Calculated properties

compound, symmetry, system, functional, remark, result, experiment
AcSi₂(112), I4₁/amd, -, r²SCAN, -, surface energy σ 0.73 J/m², -
La₂FeGa₂Ge₄, I4/mmm, -, r²SCAN, -, DOS at EF 0.45 per eV per atom, -
MnSiO3, Pbcn, -, r2SCAN+U, -, formation energy per atom -2.71 eV atom⁻¹, MnSiO3 (P-1): formation enthalpy -1320.9 kJ/mol (298 K)
Rh(111) on Al-ended Ti2AlC(0001) (211 MAX structure), -, -, r2SCAN+rVV10, this method failed its lab check, ideal work of separation 4.79 J/m²; work of adhesion (limited to the metal's work of cohesion) 4.79 J/m²; Young's contact angle 37 °, -
KCoMn₂O₆, Cmcm, -, r2SCAN+U, the magnetic order is undecided, "maximum local magnetic moment 2.66 μ_B; magnetic polarization J 0.52 T; lowest energy among non-FM spin configurations, referenced to FM 0.0 meV per magnetic atom", -
C₁₁H₈ClN₃O, P-1, -, HSE06, -, computed band gap Eg 3.17 eV, -
LaNiCuSi₂, I-4m2, -, r²SCAN, -, magnitude of e²qQ/h at the Ni site 1.04 MHz; frequency of the uppermost Ni NQR line 0.522 MHz; principal EFG component Vzz at the Cu site -0.20 ×10²¹ V/m²; quadrupole asymmetry parameter for copper 0.00; magnitude of e²qQ/h at the Cu site 1.06 MHz; frequency of the uppermost Cu NQR line 0.529 MHz, -
BaZnCl₄, Pnna, -, r2SCAN+rVV10, -, bulk/shear modulus ratio 2.64; longitudinal wave velocity 3.45 km s⁻¹; vt 1.73 km s⁻¹; mean acoustic wave velocity 1.94 km s⁻¹; ΘD 191 K; amorphous limit of the lattice thermal conductivity 0.42 W/m-K, -
HoCrO4, I41/a, -, r2SCAN+U, -, effective mass of electrons in the (001) plane 1.6 m0; electron effective mass me* along the c direction 6.2 m0, -
Pt₅Ge, P-1, -, r²SCAN, -, Im ε_inter at ħω = 3 eV 13; Im ε_inter at ħω = 5 eV 8.2, -
Ge(SeO₃)₂, P2₁/c, free carriers (electrons), r2SCAN + spin-orbit coupling, -, peak relaxation-time-normalized power factor at 300 K 4.5 ×10¹⁰ W/(m K² s); peak relaxation-time-normalized power factor at 600 K 12 ×10¹⁰ W/(m K² s); peak relaxation-time-normalized power factor at 900 K 22 ×10¹⁰ W/(m K² s), -
HfIrCoIn, F-43m, -, SevenNet-l3i5 (machine-learned potential), -, formation energy per atom -0.47 eV atom⁻¹, -
Pd₃PtAs₂, Cmc2₁, -, r²SCAN, -, ωp 2.87 eV; rms band velocity at the Fermi level 4.04 ×10⁵ m/s; figure of merit ρ0λ 25.3 ×10⁻¹⁶ Ω m²; smallest principal plasma frequency 2.65 eV; largest principal plasma frequency 3.00 eV; product of bulk resistivity and mean free path (ρ0λ) along the optimal axis 23.1 ×10⁻¹⁶ Ω m², -
BaCuGe, P-6m2, (10-12) surface, r²SCAN, -, surface energy σ 0.75 J/m², -
BaAg₂GeTe₃S, P1, -, r2SCAN+rVV10, -, mh* (9° from b*) 0.33 m0; effective mass of holes at 16° to the c-axis 0.60 m0; valence-band hole effective mass at an angle of 12° to a 1.3 m0, -
SrRhIrSn₂, P4/nmm, -, r²SCAN, -, unscreened Drude plasma energy 3.77 eV; minimum unscreened plasma energy over polarizations 2.34 eV; lowest plasmon energy 12.40 eV; LSPR quality factor −ε′/ε″ (λ = 633 nm) 0.47; solar absorptance of an opaque sample 40 %; VLT (10 nm film) 36 %, -
Au₂InSb, Amm2, -, r²SCAN, -, volume-normalized absorption cross section of a small nanosphere in water (400–700 nm) 11 μm²/μm³; volume-normalized absorption cross section of a small nanosphere in water (700–1350 nm) 1.9 μm²/μm³, -
In₂Ga₂SeTe₃, R3m, under biaxial strain of -1.2% in the (0001) plane, PBEsol, doubtful, mean density of states in a window of roughly ±0.2 eV centred on EF 0.366 states/eV per atom; strain energy per atom 1.619 meV/atom, -
MnAmTeO₆, C2/c, -, r2SCAN+U, -, E above hull 0.0 meV/atom; theoretical density 7.31 g/cm³; formation enthalpy with spin-orbit coupling -2.105 eV atom⁻¹, -
TiMn6Al6, Imm2, -, r²SCAN, -, titanium 3d density of states at the Fermi energy per eV per titanium atom 0.76; manganese 3d density of states at the Fermi energy per eV per manganese atom 0.38; aluminum 3p density of states at the Fermi energy per eV per aluminum atom 0.16, -
Ru2IrGa3, P4/mmm, -, r²SCAN, -, bulk modulus B 235 GPa, -
K₅La₄Si₄O₁₆F, I-4, -, r²SCAN, -, static k value 12.2, -
BaLa₃Ru, Pmmm, -, r²SCAN, -, average Bader charge of Ba 0.57 e; average Bader charge of La 0.49 e; average Bader charge of Ru -2.04 e, -
Gd₂Cu(SO₄)₂(TeO₃)₂, P-1, -, r2SCAN and HSE06, -, max. polar LO freq. 1249 1/cm, -
zinc silicate-II, -, "vacant Si site, at the chemical potential limit most favorable to the defect", r2SCAN with HSE06 band edges, -, ΔEf(q = +2) with the Fermi energy at the VBM 3.43 eV; ΔEf(q = +1) with the Fermi energy at the VBM 4.84 eV; ΔEf(q = 0) with the Fermi energy at the VBM 6.99 eV; ΔEf(q = -1) with the Fermi energy at the VBM 9.61 eV, -
amorphous Si₅₈H₄₂ (1.839 g/cm3), -, -, r2SCAN+rVV10, a learned potential made the glass, Young modulus 55.703 GPa; average number of nearest neighbors per atom 3.990; avg. bond length 2.339 Å; formation energy E_f 0.169 eV atom⁻¹; scalar pressure 1.378 GPa, -
sulvanite-type copper niobium selenide, -, -, "AMSET without the carriers' screening of phonons (r2SCAN's bands fitted to HSE06's, with spin-orbit coupling)", -, "polar optical phonon (POP) fraction of intrinsic hole scattering at 600 K 89 %; AMSET p-type PF_best/PF_worst at 600 K and the optimal doping for the best axis 1.0; doping-optimised p-type AMSET power factor along the most favourable axis at 600 K 31.8 μW/(cm K²); hole conductivity σp from AMSET (10¹⁹ holes/cm³, 600 K) 80 S/cm; AMSET-calculated mobility at 600 K for a hole concentration of 10¹⁹ cm⁻³ 50 cm² V⁻¹ s⁻¹", -
Mg2PtGa, P63/mmc, -, r²SCAN, -, platinum 5d density of states at the Fermi energy per eV per platinum atom 0.14; gallium 4s density of states at the Fermi energy per eV per gallium atom 0.049; gallium 4p density of states at the Fermi energy per eV per gallium atom 0.53, -
Zr₂VZn, P4/mmm, -, r²SCAN, -, zirconium 4d density of states at the Fermi energy per eV per zirconium atom 0.40; vanadium 3d density of states at the Fermi energy per eV per vanadium atom 0.33; zinc 3d density of states at the Fermi energy per eV per zinc atom 0.006, -
BaGa2S2Se2, Cccm, -, HSE06, -, computed smallest direct gap 3.299 eV, -
ScZr₂Al, P4/mmm, -, r2SCAN+SOC, -, formation energy per atom -0.29 eV atom⁻¹, -
Lu3AlN, Pm-3m, -, r²SCAN, -, formation energy per atom -1.07 eV atom⁻¹, -